Q: What does r²SCAN+U give for Li$_2$Fe$_2$Si$_4$O$_{11}$ in P$\bar{1}$, no. 2?
A: The cell volume V (38 atoms) is 419.5 Å³ and the volume per atom is 11.04 Å³.

Task: estimate the EAM (force field) result for AuAg in P21/m.
Answer: cell volume V (Z = 2) 67.42 Å³

Task: estimate the r²SCAN+D3(BJ) result for HfZr2TiTe8 in P2/m.
Answer: cell volume V (12 atoms) 357.1 Å³

Task: estimate the r2SCAN meta-GGA result for WInAl2 in I4/mmm.
Answer: cell volume V (8 atoms) 133.1 Å³

Task: estimate the r2SCAN meta-GGA result for Pd$_3$TlH in Pm$\bar{3}$m, no. 221.
Answer: cell volume V 68.50 Å³ and number of atoms in the cell 5

Task: estimate the DFT (PBEsol) result for TiGeO4 in Cmmm.
Answer: cell volume V 119.7 Å³ and number of formula units Z 2

Q: What does PET-OMat-S (machine-learned potential) give for In5N3P2 in R-3m?
A: The cell volume V (hexagonal axes, 30 atoms) is 483.5 Å³.

Q: What does DFT (PBEsol) give for ZnPt$_2$In in Cmcm, no. 63?
A: The cell volume V (Z = 4) is 251.8 Å³.

Task: estimate the r²SCAN+rVV10 result for Sc2InCl2F5 in P4/mmm.
Answer: cell volume V 199.8 Å³, number of formula units Z 1 and volume per atom 19.98 Å³

Task: estimate the PET-OMat-S (machine-learned potential) result for Sc$_6$GaAlC$_2$ in P4/mmm, no. 123.
Answer: cell volume V (10 atoms) 182.0 Å³

Q: What does r²SCAN+U give for NiGeO$_3$ in P2$_1$/c, no. 14?
A: The cell volume V (40 atoms) is 445.2 Å³ and the volume per atom is 11.13 Å³.

Task: estimate the DFT (PBE) result for WMo in P2$_1$/m, no. 11.
Answer: cell volume V 63.77 Å³ and number of formula units Z 2

Task: estimate the RPBE result for TiWIrCu in P4mm.
Answer: cell volume V (Z = 1) 59.74 Å³

Task: estimate the r²SCAN+U result for Ba$_4$Sr$_2$Mg$_2$MnTiMo$_2$O$_{18}$ in Immm, no. 71.
Answer: cell volume V 762.6 Å³ and number of atoms in the cell 60

Task: estimate the MACE-MPA-0 (a learned potential that was trained on PBE), at its own relaxed structure and not DFT's result for B2 LaAg.
Answer: cell volume V 56.26 Å³ and number of atoms in the cell 2

Q: What does PET-MAD-S 1.6 (machine-learned potential) give for Ti$_3$NiSi$_4$ in Pm, no. 6?
A: The cell volume V is 112.5 Å³ and the number of atoms in the cell is 8.